Computed values

| Formula | System | Method | Metastable transition level above valence band (0/-1) [eV] |
|---|---|---|---|
| baddeleyite-type HfO₂ | F_O-Sr_Hf | r²SCAN | 0.27 |